Computed values

* AgCuAu2Na12O8 (Amm2, #38): r2SCAN conventional cell volume 840.9 Å³, number of atoms in the cell 48, volume per atom 17.52 Å³
* VTlCl3 (P6_3/mmc, #194): r²SCANh unit cell volume 253.2 Å³, number of atoms in the cell 10
* Tc2NdKO6 (R32, #155): r2SCAN cell volume V (hexagonal axes) 365.7 Å³, number of atoms in the cell 30
* monoclinic TaBiBa2O6: WC conventional cell volume 314.2 Å³, number of formula units Z 2
* CuNa2KO2 (I4mm, #107): PBEsol unit cell volume (12 atoms) 202.1 Å³, volume per atom 16.84 Å³
* K2Li2Be3F10 (P21212): r²SCAN+rVV10 conventional cell volume (34 atoms) 536.5 Å³
* CdZnTe2 (R3m): HSE06+D3 cell volume V (hexagonal axes) 365.0 Å³, number of formula units Z 3
* PbBrF (P4/nmm): PBE+D3 unit cell volume (Z = 2) 133.6 Å³
* SnIn4 (C2/m, #12): rev-vdW-DF2 cell volume 269.3 Å³, number of atoms in the cell 10, volume per atom 26.93 Å³
* Al2HfSc9 (P4/mmm, #123): r2SCAN cell volume (12 atoms) 271.0 Å³
* Os2W3SiC (Fd-3m, #227): PBEsol cell volume (Z = 16) 1467 Å³
* lutetium nickel borocarbide (I4/mmm, #139): PBEsol volume of the conventional unit cell (12 atoms) 123.0 Å³, volume per atom 10.25 Å³
* FeNd2O4 (I4/mmm, #139): CHGNet 0.3.0 (machine-learned potential) cell volume V 192.3 Å³, number of atoms in the cell 14
* InGeP (P6_3mc, #186): BEEF-vdW (remark: doubtful: it relaxed to a cell whose proportions differ from the given one's by over 8%) cell volume (6 atoms) 144.8 Å³
* cinnabar CdTe (P3121): LDA cell volume V (Z = 3) 173.7 Å³
* Ga2BaH2 (P-3m1, #164): PBE conventional cell volume (Z = 1) 89.91 Å³, volume per atom 17.98 Å³
* Sr2Ca (R-3m): PET-MAD-S 1.6 (machine-learned potential) cell volume V (hexagonal axes, Z = 3) 469.5 Å³
* MnSr2SeO6 (I4/m, #87): PET-OMat-S (machine-learned potential) (remark: not the ground state) volume of the unit cell 250.1 Å³, number of atoms in the cell 20
* SeS7 (P1, #1): rev-vdW-DF2 volume of the conventional unit cell (Z = 1) 197.7 Å³
* TiSi5C6 (P3m1): r²SCAN+D3(BJ)-ATM volume of the conventional unit cell 128.4 Å³, number of atoms in the cell 12, volume per atom 10.70 Å³
* Y3Au2Ga (P4/mmm): HSE12+SOC unit cell volume 138.1 Å³, number of formula units Z 1
* hexagonal Mn3Ge: r2SCAN unit-cell volume 109.3 Å³, number of atoms in the cell 8
* CuPtBa2 (R3m, #160): r2SCAN unit cell volume (hexagonal axes) 443.9 Å³, number of formula units Z 3, volume per atom 36.99 Å³
* NiFe4 (Fmmm, #69): r²SCAN+rVV10 cell volume 228.0 Å³, number of atoms in the cell 20